Computed values

Calculations on Al1 Mg4 Pd1 (space group I422) with r2SCAN yield an atomic volume of 19.5 Å3/atom. Calculations on VSiTe3 (space group P-1) with r2SCAN+rVV10 yield an atomic volume of 27.6 Å3/atom. Calculations on W3Rh (space group Fm-3m) with BEEF-vdW yield an atomic volume of 15.9 Å3/atom. With r2SCAN+rVV10, we obtain for Cs2 Pm2 S6 U1 (space group C2/m) an atomic volume of 32.5 Å3/atom.